Simulation summary

RbAgO (space group I4/mmm, no. 139) / PBEsol / cell volume 572.4 Å³ / number of atoms in the cell 24
cadmium germanium diphosphide chalcopyrite / r2SCAN+rVV10 / volume of the conventional unit cell 355.5 Å³ / number of formula units Z 4
ScNi (space group Pm-3m) / HSE06 / cell volume V (2 atoms) 31.34 Å³ / volume per atom 15.67 Å³
Co₈Al (space group I4/mmm, no. 139) / PET-OMat-S (machine-learned potential) / unit cell volume (18 atoms) 199.5 Å³